* Mn₂Co₅SiB₂ [P4/mbm]: DFT-r2SCAN distance to the convex hull 14 meV/atom, cohesive energy 5.07 eV atom⁻¹, DOS at the Fermi level 0.41 per eV per atom, bare Sommerfeld coefficient 9.7 mJ/(mol K²), ρ_calc 7.66 g/cm3
* Sr2CaPt2 [P4/mbm]: DFT-r2SCAN distance to the convex hull 42 meV/atom, cohesive energy 4.21 eV atom⁻¹, DOS at the Fermi level 0.20 per eV per atom, bare Sommerfeld coefficient 2.30 mJ/(mol K²), ρ_calc 7.34 g/cm3, ΔEf with SOC -0.749 eV atom⁻¹
* RhCu [R-3m]: DFT-r2SCAN distance to the convex hull 62 meV/atom, cohesive energy 4.61 eV atom⁻¹, DOS at the Fermi level 1.13 per eV per atom, bare Sommerfeld coefficient 5.34 mJ/(mol K²), ρ_calc 10.78 g/cm3
* Sc5ZrAg4 [P4/mmm]: DFT-r2SCAN distance to the convex hull 17 meV/atom, cohesive energy 3.93 eV atom⁻¹, DOS at the Fermi level 0.81 per eV per atom, bare Sommerfeld coefficient 19.1 mJ/(mol K²), ρ_calc 6.00 g/cm3